* W3TiSi8 (Pmmm): GGA-PBEsol conventional cell volume (12 atoms) 161.5 Å³, volume per atom 13.46 Å³
* GaFe6As (P-6m2): r²SCAN conventional cell volume (8 atoms) 99.12 Å³
* ReWSe4 (P21/m): optB88-vdW conventional cell volume 262.0 Å³, number of formula units Z 2
* GaCdCuS3 (Cm): r²SCAN conventional cell volume 247.9 Å³, number of formula units Z 2
* Al8HfTi3 (P3m1): GGA-PBEsol conventional cell volume 192.1 Å³, number of atoms in the cell 12
* ThCo2H2 (P6/mmm): GGA-PBEsol conventional cell volume (5 atoms) 53.98 Å³, volume per atom 10.80 Å³
* Al2WO6 (P-31m): PET-OMAD-S (machine-learned potential) conventional cell volume 84.11 Å³, number of formula units Z 1
* NbBr2 (I4/m): optB86b-vdW conventional cell volume (Z = 12) 1043 Å³
* Fe2LaGe2 (I4/mmm): LDA conventional cell volume 163.7 Å³, number of formula units Z 2
* SnBa (Cmcm): GGA-PBE conventional cell volume 322.5 Å³, number of formula units Z 4, volume per atom 40.32 Å³
* NiTe7O15 (P1): r2SCAN+rVV10 conventional cell volume 345.9 Å³, number of formula units Z 1, volume per atom 15.04 Å³
* ZrNbMnFe (F-43m): SG4 conventional cell volume (16 atoms) 232.8 Å³, volume per atom 14.55 Å³
* MnAgSe2 (P-3m1): r²SCAN conventional cell volume (4 atoms) 81.20 Å³
* AgBa2SbO6 (I4/m): SevenNet-l3i5 (machine-learned potential) conventional cell volume 307.6 Å³, number of atoms in the cell 20
* ZnHgSSe (R3m): r²SCAN conventional cell volume (hexagonal axes) 875.2 Å³, number of formula units Z 9
* NH4Cl (P63mc): r2SCAN+rVV10 conventional cell volume 197.6 Å³, number of formula units Z 2